1. tetragonal Sr₂Ag (space group I4/mcm): DFT (PBEsol) N(E) within ~0.2 eV of EF 0.848 states/eV per atom
2. Ga4BN4As (space group R3m): rev-vdW-DF2 N(E) within ~0.2 eV of EF 0.129 states/eV per atom
3. rhombohedral Y₂IrCu₃ (space group R-3m), lattice fixed to that of Y₂IrNi₃: DFT (PBEsol) N(E) within ~0.2 eV of EF 0.603 states/eV per atom
4. tetragonal MgMoIr₂ (space group P4/mmm): DFT-LDA N(E) within ~0.2 eV of EF 0.567 states/eV per atom, ⟨vF⟩ 5.962 10⁵ m/s
5. ZrV2TaN4 (space group P2/m): DFT (PBEsol) (remark: doubtful: the run may have ended in a false, metastable or unconverged electronic or spin state) N(E) within ~0.2 eV of EF 0.551 states/eV per atom, spin polarization near the Fermi level 9.86 %, largest single-site spin moment (m_max) 0.582 μB
6. V2Pt3 (space group Immm), at 6 GPa: r2SCAN meta-GGA N(E) within ~0.2 eV of EF 0.774 states/eV per atom
7. tetragonal TlCuF₃(1 0 0) slab (space group I4/mcm), 5.9 Å slab: DFT-LDA (remark: doubtful) N(E) within ~0.2 eV of EF 0.238 states/eV per atom
8. tetragonal Pt₄Au₅(1 1 0) slab (space group I4/mmm), 6.0 Å slab: SG4 N(E) within ~0.2 eV of EF 0.932 states/eV per atom
9. SnTiMoSe6 (space group P3m1), on the lattice of SnZrMoSe6: rVV10 (remark: doubtful) N(E) within ~0.2 eV of EF 0.384 states/eV per atom, spin polarization near the Fermi level -5.07 %, largest single-site spin moment (m_max) 0.110 μB
10. orthorhombic SrRhNi (space group Imma): vdW-DF3-opt1 N(E) within ~0.2 eV of EF 0.822 states/eV per atom
11. hexagonal Sc₆PtTe₂ (space group P-62m): HISS+SOC N(E) within ~0.2 eV of EF 0.718 states/eV per atom
12. orthorhombic IrCuB(1 0 0) slab (space group Fdd2), 8.6 Å slab: HSE06 hybrid DFT N(E) within ~0.2 eV of EF 0.226 states/eV per atom